We ran r2SCAN meta-GGA on the (101) surface of YPdGa (Pnma) (ending in YPd over Y) and found that its tensile surface stress averaged over directions is 1.2 N/m.

We ran r2SCAN with HSE06 band edges on a substitutional Ta impurity at the Zr site (Ta_{Zr}) in SrZrF6 (Cmme) and found that its transition level above valence band (+1/0) is 6.69 eV, its transition level below conduction band (+1/0) is 2.03 eV, its transition level above valence band (0/-1) is 8.04 eV and its transition level below conduction band (0/-1) is 0.68 eV.

When ScHf2Pt3 (Pmmn) is calculated with r2SCAN meta-GGA, the unscreened plasma energy of free electrons is 4.52 eV, the least unscreened plasma energy over polarisations is 3.60 eV, the lowest plasmon is 13.04 eV, the plasmonic quality −ε1/ε2 at 633 nm is 0.27, the sunlight absorbed by an opaque piece is 42 % and the daylight through a 10 nm film is 42 %.

We ran HSE06 hybrid DFT on N on As's site next to O on As's site in zinc-blende GaAs (F-43m) (remark: the host may rearrange around N_As–O_As(-1); shallow levels aren't counted) and found that its lowest stable charge is -1 e.